Calculated properties

Task: estimate the DFT-r2SCAN result for MgZn7O8 (space group Cm).
Answer: pressure dependence ∂ν_i/∂P of the highest-frequency vibration 5.4 cm-1/GPa, γ_i of the highest-frequency mode 1.43, minimum of −∂ln ω_i/∂ln V over modes with ω_i ≥ 50 cm-1 -1.8 and B 147 GPa

Q: What does DFT-r2SCAN give for In₃Ca₂Ge₂ (space group Cmmm)?
A: The absorptive part of the interband relative permittivity at 0.5 eV is 75, the absorptive part of the interband relative permittivity at 0.75 eV is 58, the absorptive part of the interband relative permittivity at 1 eV is 34, the absorptive part of the interband relative permittivity at 1.25 eV is 27, the absorptive part of the interband relative permittivity at 1.5 eV is 22 and the absorptive part of the interband relative permittivity at 2 eV is 20.

Q: What does DFT-r2SCAN give for Sn₂AuPd₂ (space group P3m1) (at a pressure of 3 GPa)?
A: The lowest optical phonon frequency at Γ (imaginary shown as negative) is 51.59 cm-1.

Q: What does DFT-r2SCAN give for Al₂CuZr₈ (space group P4/mmm)?
A: The occupation n_4d per Zr atom is 3.1, the DOS-weighted average of E − E_F over occupied Zr 4d states is -1.49 eV, the occupation n_3d per Cu atom is 9.6, the DOS-weighted average of E − E_F over occupied Cu 3d states is -3.63 eV, the occupation n_3p per Al atom is 2.4 and the DOS-weighted average of E − E_F over occupied Al 3p states is -2.25 eV.

Task: estimate the DFT-r2SCAN result for a (10-10) slab of NiMoP₈ (space group P-31c) (MoP₄ termination above MoP₄).
Answer: workfunction 5.0 eV

Q: What does DFT-HSE06 give for PdFr₂I₂Cl₄ (space group I4/mmm)?
A: The calculated electronic band gap is 1.6 eV.

Task: estimate the r²SCAN+rVV10 result for Bi₃As (space group R3m).
Answer: occupation n_4p per As atom 3.5 and DOS-weighted average of E − E_F over occupied As 4p states -2.91 eV

Q: What does DFT-HSE06 give for PtAgCl₆ (space group C2/c)?
A: The calculated E_g^dir is 0.81 eV.

Task: estimate the r²SCAN+rVV10 result for a (100) slab of AgNH₃Br (space group P2₁/m) (Br termination above 2 H, from the bulk band edges).
Answer: VBM depth below vacuum 7.0 eV

Q: What does r²SCAN with spin–orbit coupling give for Ge3Te2Se (space group C2/m) (remark: The undoped crystal's own electrons and holes change the coefficient by 10 μV/K or more up to 10¹⁸ per cm³ at 300 K, up to 10¹⁹ at 600 K and up to 10²⁰ at 900 K, and the second set's often at heavier doping and lower temperature too. Those values hang on the gap, and on giving electrons and holes the same relaxation time. r2SCAN usually makes a gap too narrow. HSE06 gives these bands a gap of 0.31 eV)?
A: The Seebeck coefficient S (undoped, DOS scattering, 300 K) is 170 μV K⁻¹, the Seebeck coefficient S (undoped, DOS scattering, 600 K) is 97 μV K⁻¹ and the Seebeck coefficient S (undoped, DOS scattering, 900 K) is 66 μV K⁻¹.

Task: estimate the DFT-r2SCAN result for the C_O–Y_Zr center in m-ZrO₂ (remark: C_O–Y_Zr(+5) may not be converged).
Answer: transition level ε(+5/+3) measured from the VBM 1.73 eV

Task: estimate the G0W0@r²SCAN result for CaPd2As (space group Pnma).
Answer: G0W0 electron lifetime at 2 eV 7.3 fs, hot-electron inelastic mean free path at 2 eV calculated with G0W0 2.01 nm, hot-electron inelastic mean free path at 5 eV calculated with G0W0 0.6 nm, quasihole lifetime at 2 eV from one-shot GW 6.7 fs and inelastic mean free path (IMFP) of 2 eV holes from G₀W₀ 0.7 nm

Q: What does DFT-r2SCAN give for Ru₄TiCr₂MgBa₈O₂₄ (space group P4/mmm)?
A: The net magnetization μ₀M with unconstrained spin directions is 0.10 T and the net moment per magnetic atom from an unconstrained noncollinear calculation is 0.73 μB.

Task: estimate the r²SCAN+rVV10 result for a chemically disordered alloy of Pb₀.₇₄₃Sn₀.₂₅₇Te (space group Fm-3m).
Answer: average lead–tellurium nearest-neighbour (NN) separation 3.24 Å and average tin–tellurium nearest-neighbour (NN) separation 3.19 Å

Q: What does r²SCAN+U+rVV10 give for Fe2IrCl8 (space group Cm)?
A: The E_f is -0.9 eV atom⁻¹.

Q: What does r²SCAN with spin–orbit coupling give for mobile electrons in Sn₃PO₄F₃ (space group R3)?
A: The thermopower S with 1e+18 carriers/cm³ at 900 K is -793 μV K⁻¹, the thermopower S with 1e+19 carriers/cm³ at 900 K is -595 μV K⁻¹, the thermopower S with 1e+20 carriers/cm³ at 900 K is -396 μV K⁻¹ and the thermopower S with 1e+21 carriers/cm³ at 900 K is -198 μV K⁻¹.

Q: What does HSE06 with spin–orbit coupling give for mobile electrons in Sr₅As₄ (space group Cmce)?
A: The thermopower S with 1e+18 carriers/cm³ at 300 K is -649 μV K⁻¹, the thermopower S with 1e+19 carriers/cm³ at 300 K is -452 μV K⁻¹, the thermopower S with 1e+20 carriers/cm³ at 300 K is -261 μV K⁻¹ and the thermopower S with 1e+21 carriers/cm³ at 300 K is -100 μV K⁻¹.

Task: estimate the HSE06 with spin–orbit coupling result for hole-type charge carriers in Bi₄Sc₂Sr₃ (space group C2/m).
Answer: thermopower S with 1e+18 carriers/cm³ at 600 K 313 μV K⁻¹, thermopower S with 1e+19 carriers/cm³ at 600 K 374 μV K⁻¹, thermopower S with 1e+20 carriers/cm³ at 600 K 203 μV K⁻¹ and thermopower S with 1e+21 carriers/cm³ at 600 K 62 μV K⁻¹

Q: What does HSE06 with spin–orbit coupling give for InAs/In0.4375Ga0.5625As0.0625P0.4375Sb0.5 on InAs(001)?
A: The conduction band lineup (In₀.₄₃₇₅Ga₀.₅₆₂₅As₀.₀₆₂₅P₀.₄₃₇₅Sb₀.₅ measured from InAs) is 0.600 eV, the valence band lineup (InAs measured from In₀.₄₃₇₅Ga₀.₅₆₂₅As₀.₀₆₂₅P₀.₄₃₇₅Sb₀.₅) is -0.286 eV, the calculated bandgap of InAs is 0.300 eV and the calculated bandgap of In₀.₄₃₇₅Ga₀.₅₆₂₅As₀.₀₆₂₅P₀.₄₃₇₅Sb₀.₅ is 0.614 eV.

Task: estimate the DFT-r2SCAN result for Zn₂Au₂Ag (space group P4/mbm) (remark: metallic, and in good metals electrons carry most of the heat).
Answer: K/G 4.07, P-wave velocity V_P 3.52 km s⁻¹, v_t 1.52 km s⁻¹, average sound velocity 1.71 km s⁻¹, Debye characteristic temperature 201 K and minimal lattice thermal conductivity (k_min) 0.57 W m⁻¹ K⁻¹

Task: estimate the r²SCAN+rVV10 with HSE06 band edges result for the Li_Zn defect in In₂Zn₃Se₆ (space group R3) (remark: further charges may be stable).
Answer: number of unpaired electrons (q = 0) 1 and number of unpaired electrons (q = -1) 0.00

Task: estimate the r²SCAN shifted to the HSE06 gap result for Ca₂S₂O₇ (space group P-1).
Answer: RI at 589 nm (vibration direction 49° from a) 1.65, n(589 nm) at 42° from c 1.70 and RI at 589 nm (vibration direction 43° from a) 1.73

Task: estimate the DFT-r2SCAN result for ZnTiHf (space group P4/mmm).
Answer: atomic volume 18 Å^3/atom

Task: estimate the DFT-r2SCAN result for Sr2Ir4GaSi3 (space group P-4m2).
Answer: absorptive part of the interband relative permittivity at 0.5 eV 54, absorptive part of the interband relative permittivity at 0.75 eV 41, absorptive part of the interband relative permittivity at 1 eV 36, absorptive part of the interband relative permittivity at 1.25 eV 30, absorptive part of the interband relative permittivity at 1.5 eV 21 and absorptive part of the interband relative permittivity at 2 eV 16